Simulation summary

Formula, Space group, System, Functional, Remark, Surface ionisation energy by G0W0 at the most stable face [eV], Surface electron affinity by G0W0 at the most stable face [eV]
BaLaAlO4, P212121, (011) surface, band alignment in G0W0 (on r²SCAN's bands), edges about 0.7 eV deeper on a face of like energy, 6.35, -0.69
Ba₆BiAlB₆O₁₈, R3̄, (32̄1̄2) slab, band alignment in G0W0 (on r²SCAN's bands), -, 6.08, 0.15